Simulation summary

Q: What does r2SCAN give for LaLuO3 in Pnma?
A: The κ_L (avg., isotopically pure, 300 K, r2SCAN-BTE) is 2.82 W/mK and the r2SCAN BTE 4ph share of heat-carrying phonon scattering at T = 300 K is 18 %.